{"formula": "TlCuCrCl6", "sg": "C2", "xc": "r2SCAN+U+rVV10", "me* (DOS) [m₀]": 17, "conduction-band effective DOS at room temperature [per cm³]": 1.8e+21, "CB1–CB2 separation within the CBM spin channel [eV]": 1.23, "hole effective mass mp* [m₀]": 2.3, "m*_DOS,h [m₀]": 2.5, "effective density of states at the valence band edge at room temperature [per cm³]": 1e+20}
{"formula": "Zr5Ge3N", "sg": "P63/mcm", "xc": "HSE06 hybrid DFT", "elastic stiffness coefficient c33 [GPa]": 290.7, "elastic stiffness coefficient c44 [GPa]": 95.74, "ν (Hill average)": 0.222}
{"formula": "tetragonal AgRaF4", "sg": "I4/mcm", "xc": "r2SCAN meta-GGA", "cell volume per atom [Å³/atom]": 18.9}
{"formula": "CaInGa", "sg": "C2/m", "xc": "r2SCAN meta-GGA", "cell volume per atom [Å³/atom]": 24.1}
{"formula": "tetragonal InPr2Ge2", "sg": "P4/mbm", "xc": "r2SCAN meta-GGA", "B0 [GPa]": 66}
{"formula": "NiAs-type niobium(II) sulfide", "xc": "HISS", "density of states within about 0.2 eV of the Fermi energy [states/eV per atom]": 0.468, "average band velocity magnitude at EF [10⁵ m/s]": 7.568}
{"formula": "ZrNi2B2", "sg": "I4/mmm", "xc": "r2SCAN meta-GGA", "imaginary part of the interband dielectric function at 0.5 eV": 68, "imaginary part of the interband dielectric function at 0.75 eV": 62, "imaginary part of the interband dielectric function at 1 eV": 46, "imaginary part of the interband dielectric function at 1.25 eV": 29, "imaginary part of the interband dielectric function at 1.5 eV": 21, "imaginary part of the interband dielectric function at 2 eV": 16}
{"formula": "monoclinic Pt2K2Rb7C4I5", "sg": "C2/m", "xc": "r2SCAN+rVV10", "shear modulus G [GPa]": 10, "tensile modulus [GPa]": 25}